Simulation summary

- Gd5V2O12 in C2: r2SCAN+U (remark: without LO-TO splitting) top optical phonon 757 cm-1
- NdGaO3 in Pnma, (100) surface: DFT-r2SCAN surface energy 1.40 J/m2
- orthorhombic Zn5Hf3 in #63: DFT-r2SCAN colour CIELAB (L*) 77, colour CIELAB (a*) 5, colour CIELAB (b*) 7, colour CIELAB (C*) 8
- TaB2(10-11) grown on cubic GeTe(100): r2SCAN+rVV10 shortest distance across 2.21 Å, interface dipole 0.10 eV
- Ti on AlGaAs2(001): r2SCAN with HSE06 band edges (remark: this method failed a lab check: a barrier's change between two contacts on one III–V crystal; this method failed a lab check: a barrier's change between two nitrides or other such compounds on Si or Ge) electron barrier 0.734 eV, hole barrier 1.01 eV
- triclinic Nb4MgO10 in #1, at 600 kelvin: DFT-r2SCAN frequency below which heat is carried in 100 nm grains (50%) 78 cm-1, frequency below which heat is carried in 100 nm grains (90%) 260 cm-1
- Ta2NbW3Mo6 in Immm: PET-OMat-S (machine-learned potential) volume 16.4 Å³/atom
- tetragonal ZnLi6O4 in #137: r2SCAN shifted to the HSE06 gap refractive index at 589 nm (across c) 1.71, refractive index at 589 nm (along c) 1.68
- triclinic Sn3Mn in #2: DFT-r2SCAN electrons per atom (filled shells, Mn 3d) 5.6, band centre from the Fermi level (filled shells, Mn 3d) -3.11 eV, electrons per atom (filled shells, Sn 5s) 1.6, band centre from the Fermi level (filled shells, Sn 5s) -6.96 eV, electrons per atom (filled shells, Sn 5p) 2.6, band centre from the Fermi level (filled shells, Sn 5p) -3.16 eV
- zincblende gallium phosphide in #216, zinc–zinc defect pair (Zn_Ga–Zn_Ga): DFT-HSE06 transition level above valence band (0/-1) 0.10 eV, transition level below conduction band (0/-1) 2.14 eV, transition level above valence band (-1/-2) 0.38 eV, transition level below conduction band (-1/-2) 1.86 eV
- tetragonal Ga2AgHf in #123, using the NbAgGa2 cell parameters: DFT-r2SCAN (remark: doubtful) mean Fermi velocity 7.668 10⁵ m/s
- monoclinic C8H5FO4 in #11: r2SCAN+rVV10 shifted to the HSE06 gap refractive index at long wavelengths 1.75, electronic permittivity 3.08, refractive index at 589 nm 1.81, birefringence at long wavelengths 0.443, birefringence at 589 nm 0.498, Abbe number 18